First-principles data

Calculations on AgPO$_3$ (silver(I) metaphosphate) in R-3c, no. 167 with SevenNet-l3i5 (machine-learned potential) yield a unit cell volume (hexagonal axes, 30 atoms) of 282.1 Å³.

With r2SCAN+rVV10, we obtain for LuH2Cl in R-3m a cell volume (hexagonal axes) of 319.1 Å³ and a number of formula units Z of 6.

Calculations on Ni2GaSnAl in Cm with r2SCAN+rVV10 yield a conventional cell volume (10 atoms) of 147.2 Å³ and a volume per atom of 14.72 Å³.

Calculations on CdLi$_2$Sb in Fm-3m, no. 225 with GGA-PBEsol yield a volume of the unit cell of 300.6 Å³ and a number of formula units Z of 4.

With r2SCAN+rVV10, we obtain for C$_{24}$H$_{10}$N$_2$Na$_2$O$_{18}$Zn$_4$ in C2/m, no. 12 a volume of the unit cell of 1294 Å³ and a number of formula units Z of 2.

With r²SCAN, we obtain for chalcopyrite copper thiogallate in I-42d, no. 122 a conventional cell volume of 297.4 Å³ and a number of formula units Z of 4.

Calculations on MoSSe in P-6m2 with PBE+D3(BJ) yield a cell volume V (6 atoms) of 110.5 Å³ and a volume per atom of 18.41 Å³.

Calculations on In$_2$Sc$_2$YN$_5$ in I4/mmm, no. 139 with r²SCAN yield a volume of the unit cell of 253.5 Å³, a number of formula units Z of 2 and a volume per atom of 12.67 Å³.

Calculations on Co$_7$Ge in Pmm2, no. 25 with r²SCAN yield a unit cell volume of 88.08 Å³, a number of formula units Z of 1 and a volume per atom of 11.01 Å³.

With r2SCAN+U, we obtain for NiNaF$_4$ in P2$_1$/c, no. 14 a unit-cell volume of 142.9 Å³ and a number of formula units Z of 2.

Calculations on Sn$_3$SeTe$_2$ in P-3m1, no. 164 with PET-OMAD-S (machine-learned potential) yield a volume of the conventional unit cell (Z = 1) of 176.0 Å³.

Calculations on Hf$_5$C$_4$O in C2/m, no. 12 with r²SCAN yield a unit-cell volume (20 atoms) of 247.6 Å³.

Calculations on ZnAgY in P-6m2, no. 187 with optB86b-vdW yield a cell volume V (3 atoms) of 62.07 Å³ and a volume per atom of 20.69 Å³.

Calculations on SnS$_2$ (stannic sulfide) in P4$_2$/nmc, no. 137 with PBE+D3(BJ) yield a volume of the conventional unit cell of 152.4 Å³ and a number of atoms in the cell of 6.

Calculations on Fe$_3$WSi$_2$ in P4/mmm, no. 123 with HSE03 yield a volume of the conventional unit cell (6 atoms) of 65.35 Å³ and a volume per atom of 10.89 Å³.

Calculations on stannite-type copper cadmium tin selenide with vdW-DF2 yield a cell volume (16 atoms) of 448.0 Å³ and a volume per atom of 28.00 Å³.

With r²SCAN, we obtain for Sr2SH2 in I4/mmm a cell volume of 189.6 Å³ and a number of formula units Z of 2.

Calculations on Ti$_2$CaSrO$_6$ in I-42m, no. 121 with rigid-ion Morse (force field) yield a cell volume of 234.1 Å³ and a number of atoms in the cell of 20.

With rMS-RPBEl, we obtain for MoVTi$_3$C$_5$ in Cm, no. 8 a cell volume V (20 atoms) of 198.9 Å³.

With r²SCAN, we obtain for CoRuSc$_2$ in P4/mmm, no. 123 a volume of the conventional unit cell of 62.74 Å³, a number of atoms in the cell of 4 and a volume per atom of 15.68 Å³.

With r²SCAN, we obtain for Al$_3$Co$_3$W$_2$ in P4mm, no. 99 a cell volume (8 atoms) of 104.1 Å³.

With r²SCAN, we obtain for Sn$_3$Sc in P6$_3$/mmc, no. 194 a unit cell volume (Z = 2) of 197.1 Å³ and a volume per atom of 24.64 Å³.

With LDA, we obtain for NiPt$_6$Co in P4/mmm, no. 123 a unit cell volume (8 atoms) of 109.7 Å³ and a volume per atom of 13.71 Å³.

With r²SCAN, we obtain for AlScIn$_2$N$_4$ in I-4, no. 82 a unit-cell volume of 221.9 Å³ and a number of formula units Z of 2.